Sr2CuCrO3S (P4/nmm) was studied in r²SCAN+rVV10 (remark: other calculations of this phase find no net moment), where its total magnetic moment per formula unit equals 3.00 μB. Li2FeTe2 (P-4m2) was studied in PBEsol (remark: not the ground state), where its total magnetic moment per formula unit equals 4.00 μB. CsTi2TaS6 (P63/mcm) was studied in r2SCAN, where its total magnetic moment per formula unit equals 0.00 μB. FeReBr7 (Pc) was studied in r²SCAN+U+rVV10, where its total magnetic moment per formula unit equals 2.00 μB. Within r2SCAN, KCN (P63mc) is found to have a total magnetic moment per formula unit of 0.00 μB. BaSn3O4 (P-62c) was studied in r2SCAN, where its total magnetic moment per formula unit equals 0.00 μB. TiMo2Cr2 (Cmcm) was studied in r2SCAN, where its total magnetic moment per formula unit equals 0.86 μB. Within r²SCAN+rVV10, Sr2SiSe4 (P21) is found to have a total magnetic moment per formula unit of 0.00 μB. Within r2SCAN, Zr36TaGe17N18 (P-6m2) is found to have a total magnetic moment per formula unit of 0.00 μB. Within r2SCAN, Zr2N (P-3m1) is found to have a total magnetic moment per formula unit of 0.53 μB. Ca2AlTiO5 (Cc) was studied in r²SCAN+U, where its total magnetic moment per formula unit equals 1.00 μB. Li5BiO (P4/mmm) was studied in r2SCAN, where its total magnetic moment per formula unit equals 0.00 μB. Within r²SCAN+rVV10, MgGa2S4 (I-42m) is found to have a total magnetic moment per formula unit of 0.00 μB. Within r2SCAN, ScTaOs2 (Fm-3m) is found to have a total magnetic moment per formula unit of 0.00 μB. YGaGeO5 (P21) was studied in r2SCAN, where its total magnetic moment per formula unit equals 0.00 μB. Within r2SCAN, Li3Mg4Zn2 (P-3m1) is found to have a total magnetic moment per formula unit of 0.00 μB. K3Mn2Sc2F13 (I4/mmm) was studied in r²SCAN+U, where its total magnetic moment per formula unit equals 0.00 μB. Fe2Co2In (R-3m) was studied in HSE03, where its total magnetic moment per formula unit equals 9.48 μB. CoNiAs (Amm2) was studied in r2SCAN, where its total magnetic moment per formula unit equals 0.00 μB. Within PBE+U, KMnF5 (Cmce) (remark: another spin order may be lower) is found to have a total magnetic moment per formula unit of 3.00 μB. Within PBE, ScAg2Al (Fm-3m) is found to have a total magnetic moment per formula unit of 0.00 μB. Within optB86b-vdW, (NO2)H4F5 (I-4) is found to have a total magnetic moment per formula unit of 0.00 μB. Within HSE06, SrEu4Ag5 (P4/mmm) (remark: another spin order may be lower) is found to have a total magnetic moment per formula unit of 30.42 μB. Mn2Zn3Sb4 (P-3m1) was studied in r²SCAN+rVV10, where its total magnetic moment per formula unit equals 8.26 μB. Zn3SeS2 (Imm2) was studied in r2SCAN, where its total magnetic moment per formula unit equals 0.00 μB. YNiRuIr (Cm) was studied in r2SCAN, where its total magnetic moment per formula unit equals 0.00 μB. FeHg2SeTe2 (C2/m) was studied in HSE06, where its total magnetic moment per formula unit equals 0.27 μB. La8NiRh5 (I-4) was studied in r2SCAN, where its total magnetic moment per formula unit equals 0.00 μB. Within r2SCAN, palmierite-type Ba3Nb2O8 is found to have a total magnetic moment per formula unit of 0.00 μB. Within r2SCAN, CuGaMo2O8 (P2/c) is found to have a total magnetic moment per formula unit of 0.00 μB. Within PBEsol+SOC, WTi2O6 (C2) (remark: another spin order may be lower) is found to have a total magnetic moment per formula unit of 1.18 μB. FeCoNi3 (R3m) was studied in BEEF-vdW (remark: another spin order may be lower), where its total magnetic moment per formula unit equals 6.08 μB.